We ran DFT (LDA) on Cl2CuK (R-3m) ((0001) in-plane biaxial strain of +2%) and found that its calculated minimum vertical band gap is 3.358 eV.

We ran DFT-r2SCAN on Pd3TaZn2 (P4/mmm) and found that its nearest-neighbour Pd–Zn distance is 2.63 Å and its nearest-neighbour Ta–Pd distance is 2.82 Å.

We ran DFT-r2SCAN on Ga4IrRu2 (I4/mmm) and found that its nearest-neighbour Ir–Ga distance is 2.57 Å and its nearest-neighbour Ru–Ga distance is 2.57 Å.

When Co3Na2O6 (C2/m) is calculated with DFT-HSE06, the calculated smallest direct gap is 2.81 eV.

When ziesite (Cu2O7V2) is calculated with DFT-r2SCAN, the ω_max is 1006 cm-1, the highest zone-center longitudinal optical phonon frequency is 1006 cm-1, the average phonon wavenumber is 386 cm-1, the Debye temperature from the mean phonon frequency is 740 K, the max. phononic bandgap width is 82 cm-1 and the vibrational zero-point energy is 71.7 meV/atom.

We ran DFT-PBEsol on Ba2Au (I4/mmm) and found that its lowest optical phonon frequency at Γ (imaginary shown as negative) is 53.54 cm-1.

When Cs2GeBr2Cl4 (I4/mmm) is calculated with DFT-HSE06, the calculated band gap Eg is 2.63 eV.

When TiPd5Ge (P4/mmm) is calculated with DFT-r2SCAN, the calculated band gap Eg is 0.00 eV.

We ran DFT-r2SCAN on KFe2S3 (Cmcm) (at 300 K) and found that its median phonon mean free path for heat conduction is 5.7 nm, its median phonon group velocity (heat-carrying modes) is 2.3 km s⁻¹ and its median τ of heat-carrying phonons is 2.2 ps.

When Bi3SnTi12 (Pmmm) is calculated with DFT-r2SCAN, the NN Ti–Ti separation is 2.60 Å, the nearest-neighbour Ti–Sn distance is 2.93 Å and the nearest-neighbour Ti–Bi distance is 2.96 Å.

When Si vacancy in Bi12SiO20 (I23) (in the growth that favours it most) is calculated with r²SCAN with HSE06 band edges (remark: further charges may be stable), the formation energy in the +2 charge state with the Fermi level at the valence band maximum is 2.15 eV, the formation energy in the +1 charge state with the Fermi level at the valence band maximum is 2.44 eV, the formation energy in the 0 charge state with the Fermi level at the valence band maximum is 3.75 eV, the formation energy in the -1 charge state with the Fermi level at the valence band maximum is 5.01 eV, the formation energy in the -2 charge state with the Fermi level at the valence band maximum is 6.84 eV and the formation energy in the -4 charge state with the Fermi level at the valence band maximum is 8.80 eV.

When Zr2PdZn6 (P-3m1) is calculated with DFT-r2SCAN, the elastic modulus c11 is 179 GPa, the elastic modulus c12 is 73.3 GPa, the elastic modulus c13 is 102 GPa, the elastic modulus c33 is 151 GPa, the elastic modulus c44 is 43.0 GPa and the elastic modulus c14 is 25.5 GPa.

When Co(SO4)F (P-1) is calculated with r²SCAN+U, the mean on-site force constant Φii of Co is 277 N/m, the mean on-site force constant Φii of S is 1129 N/m, the mean on-site force constant Φii of O is 361 N/m and the mean on-site force constant Φii of F is 121 N/m.

When C24H28LiN8PrS4 (I-4) is calculated with r²SCAN+rVV10, the electron density-of-states effective mass is 6.7 m_0, the effective density of states for electrons at T = 300 K is 4.3e+20 cm⁻³, the energy distance from the lowest conduction band to the next is 0.24 eV, the valence-band hole effective mass is 6.5 m_0, the mdh* is 7.8 m_0 and the VB effective density of states at 300 K is 5.5e+20 cm⁻³.

We ran SCAN on Al12NbTiW2 (Pmmm) (remark: doubtful: it includes the strain energy of another functional's geometry) and found that its E_form is -0.31 eV atom⁻¹.

We ran DFT-HSE06 on GdLuO3 (Pnma) and found that its calculated smallest direct gap is 6.08 eV and its calculated energy gap including spin-orbit interaction is 5.73 eV.